HSE06 predicts that LuHfTaO₆ (Pc) has a unit cell volume of 428.0 Å³, a number of formula units Z of 4 and a volume per atom of 11.89 Å³.
r2SCAN+rVV10 predicts that CrTeCl (Pmmn) has a unit cell volume of 146.6 Å³ and a number of formula units Z of 2.
HSEsol predicts that MgRh2In (Fm-3m) has a unit cell volume (16 atoms) of 241.3 Å³.
r²SCAN predicts that BeCdSn2Sb4 (I-42m) has a unit cell volume of 500.9 Å³, a number of atoms in the cell of 16 and a volume per atom of 31.31 Å³.
PBEsol predicts that In (R3̄m) has a unit cell volume (hexagonal axes) of 1157 Å³, a number of atoms in the cell of 36 and a volume per atom of 32.13 Å³.
optPBE-vdW predicts that MgAu₅Al₂ (Cmmm) has a unit cell volume (16 atoms) of 278.3 Å³.
PBEsol gives Sr₂Bi₂O₇ (C2/m) a unit cell volume (Z = 2) of 425.7 Å³.
r2SCAN+rVV10 gives Cd₄Te₃S (Pmm2) a unit cell volume of 255.4 Å³ and a number of formula units Z of 1.
rev-vdW-DF2 predicts that Pb₃HgTe₄ (R3m) has a unit cell volume (hexagonal axes) of 1034 Å³ and a number of formula units Z of 3.
r2SCAN+U+rVV10 predicts that MgFeCrO₄ (Imma) has a unit cell volume (Z = 4) of 294.8 Å³.
rev-vdW-DF2 predicts that Pb₃In₂S₆ (P3m1) has a unit cell volume of 316.9 Å³ and a number of atoms in the cell of 11.
vdW-DF3-opt2 gives Ba2GdInTe5 (Cmc21) a unit cell volume of 1292 Å³, a number of atoms in the cell of 36 and a volume per atom of 35.88 Å³.
r2SCAN+rVV10 predicts that Ge₅As₂Te₂ (P3̄m1) has a unit cell volume of 201.6 Å³ and a number of formula units Z of 1.
rVV10 gives As₂STeSe (P2/m) a unit cell volume of 250.7 Å³, a number of formula units Z of 2 and a volume per atom of 25.07 Å³.
PET-MAD-S 1.6 (machine-learned potential) gives B1 PbSe a unit cell volume (Z = 4) of 236.7 Å³.
LDA gives MnFeHfSn2 (I-4m2) a unit cell volume (Z = 2) of 174.8 Å³.
r²SCAN gives CdAl2S4 (C2) a unit cell volume of 317.7 Å³, a number of atoms in the cell of 14 and a volume per atom of 22.69 Å³.
r2SCAN+rVV10 predicts that CdTe (P3̄m1) has a unit cell volume (Z = 2) of 135.0 Å³.
r²SCAN predicts that ZrAuGa (P6̄m2) has a unit cell volume of 111.0 Å³ and a number of atoms in the cell of 6.
r²SCAN predicts that TiNb₁₁ (Cmmm) has a unit cell volume (Z = 2) of 430.6 Å³.
PBEsol gives CoAgSi2 (Pmn21) a unit cell volume (8 atoms) of 115.9 Å³.
r²SCAN gives Zr₃B₄ (Immm) a unit cell volume (Z = 2) of 169.8 Å³ and a volume per atom of 12.13 Å³.
r²SCAN gives TaGe₉ (Cmcm) a unit cell volume (Z = 4) of 836.0 Å³.
r²SCAN predicts that NaSr₂TcO₆ (P2₁/c) has a unit cell volume of 267.2 Å³ and a number of atoms in the cell of 20.
SevenNet-l3i5 (machine-learned potential) predicts that BaSrAgZn (R3m) has a unit cell volume (hexagonal axes) of 461.5 Å³, a number of formula units Z of 3 and a volume per atom of 38.46 Å³.
r²SCAN gives La2Au2O5(OH) (P1) a unit cell volume of 319.9 Å³ and a number of atoms in the cell of 22.
PET-MAD-S 1.6 (machine-learned potential) gives WTeMo2O12 (Imm2) a unit cell volume of 437.9 Å³, a number of formula units Z of 2 and a volume per atom of 13.68 Å³.
PET-OMat-S (machine-learned potential) predicts that PdNiSi2 (Pmn21) has a unit cell volume (Z = 2) of 109.1 Å³.
r²SCAN predicts that ScTa₄C₄ (C2/m) has a unit cell volume (18 atoms) of 221.6 Å³ and a volume per atom of 12.31 Å³.
r²SCAN gives Cu4HfW3O16 (P1) a unit cell volume (Z = 1) of 259.7 Å³.
HSE03 predicts that Hf₂GaAl₃ (R3̄m) has a unit cell volume (hexagonal axes) of 307.2 Å³, a number of formula units Z of 3 and a volume per atom of 17.07 Å³.
CHGNet 0.3.0 (machine-learned potential) predicts that SrVO₂ (R3̄m) (remark: not the ground state) has a unit cell volume (hexagonal axes, Z = 3) of 163.0 Å³ and a volume per atom of 13.58 Å³.